Formula	Symmetry	Case	Functional	K_0 [GPa]
TiNbCP	P4/mmm	-	r2SCAN+D3(BJ)	213
tetragonal SiS₂	-	under biaxial strain of -1.5% in the (001) plane	PBEsol	28